Crystal  Space group  Case  Theory  Remark  Result
Bi$_2$Ge$_3$O$_9$  P6$_3$/m  magnesium substitutional on germanium  r²SCAN, against HSE06's band edges  -  energy separation between the deepest defect level and the nearest band edge 1.45 eV
chalcopyrite magnesium germanium arsenide  -  lithium substitutional on magnesium  a hydrogen-like model (on r²SCAN's band mass)  a hydrogen-like estimate  energy separation between the deepest defect level and the nearest band edge 0.03 eV; dopant acceptor ionisation energy from the valence-band edge 0.03 eV
BeHgTe2  I-42d, tetragonal  tellurium-site antimony  r²SCAN+rVV10, against HSE06's band edges  -  energy separation between the deepest defect level and the nearest band edge 0.13 eV; donor CTL below the CB minimum 1.78 eV; acceptor level above the VBM 0.13 eV
In$_2$ZnGeN$_4$  I$\bar{4}$2m  magnesium substitutional on indium  a hydrogen-like model (on r²SCAN's band mass)  a hydrogen-like estimate  energy separation between the deepest defect level and the nearest band edge 0.07 eV; dopant acceptor ionisation energy from the valence-band edge 0.07 eV
GaZnPS  R3m  silicon substitutional on phosphorus  r²SCAN, against HSE06's band edges  -  energy separation between the deepest defect level and the nearest band edge 0.59 eV; dopant acceptor ionisation energy from the valence-band edge 0.59 eV